{"compound": "monoclinic WBaF6", "space_group": "C2/m", "method": "r2SCAN+U", "EFG Vzz (Ba) [×10²¹ V/m²]": -9.11, "asymmetry parameter of the electric field gradient at Ba": 0.11, "absolute value of the nuclear quadrupole coupling constant of barium [MHz]": 52.0, "highest Ba NQR frequency [MHz]": 26.0, "EFG Vzz (W) [×10²¹ V/m²]": -17.2, "asymmetry parameter of the electric field gradient at W": 0.63}
{"compound": "orthorhombic Hf3Gd2", "space_group": "Cmcm", "system": "(100) facet", "method": "r²SCAN", "surface energy σ [J m-2]": 0.70}